Calculated properties

## hafnium(IV) silicate (HfSiO4) [I41/amd], carriers: holes
HSE06 with spin-orbit coupling where it matters, at 300 K results
m*_DOS,h (HSE06): 3.36 m_e